Simulation summary

Pt5Rh (P-62m, hexagonal) was studied in PBEsol, where its lowest optical phonon at the zone centre (negative if imaginary) equals 35.17 cm⁻¹. Ga2Te2Se (Cc) (at 600 K) was studied in r2SCAN+rVV10, where its lattice thermal conductivity equals 1.1 W/(m K), its isotopically pure lattice thermal conductivity equals 1.1 W/(m K), its lattice thermal conductivity in 100 nm grains equals 0.80 W/(m K), its lattice thermal diffusivity equals 0.77 mm²/s, its isochoric heat capacity equals 1.39 MJ/(m³ K) and its heat capacity weighted anharmonic linewidth percent of frequency equals 3.2. YTa2Ga2 (I4/mmm, tetragonal) was studied in r2SCAN, where its states at the Fermi level per eV per atom of its element (Y 4d) equals 0.49, its states at the Fermi level per eV per atom of its element (Ta 5d) equals 1.04, its states at the Fermi level per eV per atom of its element (Ga 4s) equals 0.011 and its states at the Fermi level per eV per atom of its element (Ga 4p) equals 0.28. Within r2SCAN, CoMn2Te4 (C2/m, monoclinic) is found to have a sizes of spin moments (with spin-orbit coupling, Co) of 1.51 μB, a sizes of spin moments (with spin-orbit coupling, Mn) of 4.06 μB and a net spin moment (with spin-orbit coupling) of 9.21 μB per formula unit.